At the r2SCAN+U level, Li$_3$Cr(PO$_4$)$_2$ (space group C2/m) shows a net magnetization of 0.0 μB per atom. At the DFT-r2SCAN level, Zn$_{35}$VO$_{36}$ (space group P3m1) (remark: the magnetic order is undecided) shows a net magnetization of 0.0 μB per atom. According to DFT-r2SCAN, Ce2NpO6 (space group P-3m1) has a net magnetization of 0.3 μB per atom. According to DFT-r2SCAN, Sc3Fe4Ge4 (space group Immm) has a net magnetization of 0.0 μB per atom. According to DFT-r2SCAN, MgV$_2$Se$_4$ (space group C2/m) has a net magnetization of 0.6 μB per atom. According to sX-LDA, Ba$_3$IrO$_6$ (space group C2/m) has a net magnetization of 0.3 μB per atom. According to r2SCAN+rVV10, VW$_3$Se$_8$ (space group P$\bar{6}$m2) has a net magnetization of 0.1 μB per atom. According to DFT-r2SCAN, NbOF (space group Pmmm) has a net magnetization of 0.0 μB per atom. At the r2SCAN+rVV10 level, GeSb$_3$O$_6$ (space group P2$_1$) shows a net magnetization of 0.0 μB per atom. At the r2SCAN+rVV10 level, Ru$_4$Si$_5$O$_{20}$ (space group C2) shows a net magnetization of 0.0 μB per atom. According to r2SCAN+U, KCr$_2$HfO$_8$ (space group C2/m) has a net magnetization of 0.1 μB per atom. At the DFT-r2SCAN level, MnCu3 (space group Pmmn) shows a net magnetization of 1.0 μB per atom. At the DFT-HSE06 level, the (100) surface of KSmPdO3 (space group C2/m) (6.3 Å film) shows a net magnetization of 0.8 μB per atom. At the DFT-r2SCAN level, GePN$_3$ (space group P2$_1$) shows a net magnetization of 0.0 μB per atom.